Formula & Symmetry & Case & Functional & Remark & Highest Γ-point phonon frequency [1/cm] \\
\hline
MnFeInGa & Pmmm, no. 47 & -2% (010) biaxial strain & SevenNet-l3i5 (machine-learned potential) & doubtful: it relaxed to a cell whose proportions differ from the given one's by over 8%; without LO-TO splitting & 239 \\